YGaS3 (Ama2), Ni on Ga's site / r²SCAN+rVV10 with HSE06 band edges / unpaired electrons (charge +1): 2 / unpaired electrons (charge 0): 3 / unpaired electrons (charge -1): 2 / unpaired electrons (charge -2): 1
rhombohedral Al6BAs7 (R3m, #160), +0.75% biaxial strain parallel to (0001) / DFT (r2SCAN) / hole mass (harmonic mean over directions): 0.219 m_e / energy relative to the unstrained cell: 1.310 meV/atom / mean in-plane stress, positive in tension: 1.270 GPa
FeOTe (Cmmm) / DFT (r2SCAN) / formation energy: -0.76 eV/atom
hexagonal Hf4C3As (P63/mmc, #194) / DFT (r2SCAN) / states at the Fermi level per eV per atom of its element (Hf 5d): 0.28 / states at the Fermi level per eV per atom of its element (C 2p): 0.065 / states at the Fermi level per eV per atom of its element (As 4s): 0.009 / states at the Fermi level per eV per atom of its element (As 4p): 0.21
orthorhombic Y6RhPt5 (Immm, #71) / DFT (r2SCAN) / mean Bader charge (Y): 1.73 e / mean Bader charge (Rh): -1.51 e / mean Bader charge (Pt): -1.78 e
monoclinic GeSi4 (C2/m, #12) / DFT (r2SCAN) / volume: 20.6 Å³/atom
tetragonal CeTiGe (P4/nmm, #129) / DFT (r2SCAN) / permittivity at 633 nm (ε1): 7.6 / permittivity at 633 nm (ε2): 19
CsCa(CO3)F (P-62m) / DFT (r2SCAN) / bulk modulus: 54 GPa
GaAs(110)/KSmS2(10-14) / r²SCAN+rVV10 / work of separation: 0.542 J/m² / shortest distance across: 2.44 Å / interface dipole: 1.36 eV
tetragonal Zr2AgSn (P4/mmm, #123) / DFT (r2SCAN) / plasma frequency: 4.27 eV / rms Fermi velocity: 4.22 ×10⁵ m/s / resistivity times mean free path: 12.1 ×10⁻¹⁶ Ω m² / lowest plasma frequency: 3.85 eV / highest plasma frequency: 4.46 eV / resistivity times mean free path along best axis: 11.4 ×10⁻¹⁶ Ω m²
monoclinic SrAgScTe3 (P21/m, #11), p-type transport / HSE06 with spin–orbit coupling / Seebeck coefficient at 900 K (doping 1e+18 per cm³): 426 μV/K / Seebeck coefficient at 900 K (doping 1e+19 per cm³): 386 μV/K / Seebeck coefficient at 900 K (doping 1e+20 per cm³): 209 μV/K / Seebeck coefficient at 900 K (doping 1e+21 per cm³): 74 μV/K
tetragonal Ac2NiO4 (I4/mmm, #139) / r²SCAN+U / density: 9.38 g/cm³ / energy above competing phases: -21 meV/atom
ScTa2Ru2 (Cmcm) / DFT (r2SCAN) / field gradient Vzz (Sc): 1.55 ×10²¹ V/m² / field gradient's asymmetry (Sc): 0.87 / quadrupole coupling size (Sc): 8.26 MHz / highest NQR line (Sc): 1.63 MHz
B2AsP (P-4m2), at 600 K / DFT (r2SCAN) / lattice thermal conductivity (a): 180 W/(m K) / lattice thermal conductivity (b): 180 W/(m K) / lattice thermal conductivity (c): 130 W/(m K)
tetragonal Sc2GaAlN4 (I-4, #82) / DFT (PBEsol) / electron effective mass: 1.66 m_e
tetragonal Y2MnIr3Si4 (P-4m2, #115) / r²SCAN with spin–orbit coupling / magnetic anisotropy constant: 0.62 MJ/m³ / magnetic anisotropy energy: 0.65 meV per magnetic atom
tetragonal Pd5ZnP (P4/mmm, #123) / DFT (r2SCAN) / resistivity rise at 300 K: 0.36 % per K / resistivity at 77 K: 2.2 μΩ cm / resistivity of 8nm wire along best of three axes at 300 K: 21 μΩ cm / current weighted mean free path at 300 K: 14 nm / Drude lifetime at 300 K: 18 fs / electronic thermal conductivity by Wiedemann Franz at 300 K: 60 W/(m K)
Ca2Mg3In2 (C2/m) / DFT (r2SCAN) / electrons per atom (filled shells, In 5s): 1.6 / band centre from the Fermi level (filled shells, In 5s): -5.58 eV / electrons per atom (filled shells, In 5p): 3.5 / band centre from the Fermi level (filled shells, In 5p): -1.89 eV
RbKLa2S4 (Pnma) / hybrid DFT (HSE06) / calculated band gap: 3.49 eV
rhombohedral ScHf2Fe9 (R-3m, #166) / DFT (r2SCAN) / bulk modulus: 151 GPa
trigonal MgAg3Zn8 (P3m1, #156) / DFT (r2SCAN) / volume: 15.2 Å³/atom
tetragonal titanium orthosilicate (TiSiO4) (I-4m2, #119) / MS-PBEl / calculated smallest direct gap: 2.765 eV
trigonal NaTlSnF6 (P312, #149) / DFT (r2SCAN) / r2SCAN gap without the coupling: 4.76 eV
KBa4Sb3O (I4/mcm) / r²SCAN and r²SCAN+rVV10 / highest polar longitudinal frequency: 326 cm-1
monoclinic Ba2SiSe3S (P21/m, #11) / r²SCAN+rVV10 / energy above hull: 27 meV/atom / cohesive energy: 4.67 eV/atom / density: 4.63 g/cm³
tetragonal Y3ScAl4 (P4/mmm, #123) / DFT (r2SCAN) / permittivity at 633 nm (ε1): -0.89 / permittivity at 633 nm (ε2): 32
rhombohedral Rb3Np3ZrS8 (R-3m, #166) / r²SCAN+rVV10 / electron effective mass: 0.44 m_e
dreyerite (bismuth vanadium tetraoxide), biaxially strained by +1.6% in the (100) plane, cell otherwise fixed / DFT (PBEsol) / hole mass (harmonic mean over directions): 0.861 m_e / energy relative to the unstrained cell: 6.516 meV/atom / mean in-plane stress, positive in tension: 4.762 GPa
CaCrO4(101)/AlAs(110) / r²SCAN+rVV10 / work of separation: 0.92 J/m² / shortest distance across: 1.80 Å / interface dipole: 0.78 eV
AlGaSb2(110) covered by Pt5Ga3 / r²SCAN with HSE06 band edges (remark: this method failed its lab check) / electron barrier: 0.53 eV / hole barrier: 0.32 eV
orthorhombic lanthanum yttriate, (001) slab, thickness t = 11.7 Å / r²SCAN+D3(BJ)-ATM / surface electron affinity: 1.52 eV
BaMg2Sb2(0001)/rhombohedral InSe(0001) interface / r²SCAN+rVV10 with HSE06 band edges / valence offset (film less substrate): 1.48 eV / conduction offset (film less substrate): 1.53 eV